Crystal; Symmetry; Functional; Result
anti-Ruddlesden-Popper Ca4P2O; -; r2SCAN meta-GGA; "phonon contribution to the entropy (T = 50 K) 15.4 J/(mol K); phonon contribution to the entropy (T = 100 K) 60.2 J/(mol K); phonon contribution to the entropy (T = 200 K) 142.8 J/(mol K); phonon contribution to the entropy (T = 298 K) 202.3 J/(mol K); phonon contribution to the entropy (T = 600 K) 317.8 J/(mol K); phonon contribution to the entropy (T = 1000 K) 405.3 J/(mol K)"
Pr5Tl3; I4/mcm, no. 140; r2SCAN meta-GGA; "energy above the convex hull 0.0 meV per atom; Fermi-level density of states 0.69 per eV per atom; Sommerfeld constant without mass enhancement 13.04 mJ/(mol K²); density 8.57 g/cm^3; M_tot (excl. 4f) 0.45 μB per formula unit; formation energy per atom including spin-orbit coupling -0.488 eV per atom"